First-principles data

Formula, Space group, System, Theory, Remark, Result, measured
La4InGa2, R-3m, -, r2SCAN, -, formation energy -0.50 eV per atom, -
Zr2GeN, P63/mmc, -, HSE06, -, lowest optical phonon at the zone centre (negative if imaginary) 86.17 cm⁻¹, -
C13H10CdFNO5, P-1, "(011) surface, ending in H over CH2, from the bulk band edges", r2SCAN+rVV10, -, surface ionization energy 6.53 eV, -
CsNaFe2I8, P-3, -, r2SCAN+U+rVV10, -, elastic constant (C15) 0.3 GPa, -
vanadium dioxide (VO2), C2/m, -, GW (G₀W₀@HSE06), -, calculated least direct gap 2.66 eV; calculated band gap with spin-orbit coupling 2.14 eV; distance between the two spins' valence tops 2.01 eV; distance between the two spins' conduction bottoms 0.37 eV; quasiparticle weight at valence top 0.74; quasiparticle weight at conduction bottom 0.74, VO2 (phase not stated): band gap 0.6 eV (approximate value)
melt-quenched amorphous Al50N50, -, "Nb_Al, site average", HSE06, this method failed its lab check in oxides; a learned potential made the glass, transition level above valence band (+2/+1) 1.59 eV; transition level below conduction band (+2/+1) 1.92 eV; transition level above valence band (+1/0) 2.48 eV; transition level below conduction band (+1/0) 1.03 eV, -
MnInCl6, C2, -, HSE06, -, calculated least direct gap 1.60 eV, -
MoNb6In, Pm-3, -, SevenNet-0 (machine-learned potential), without LO-TO splitting, highest zone-center phonon frequency 211 cm⁻¹, -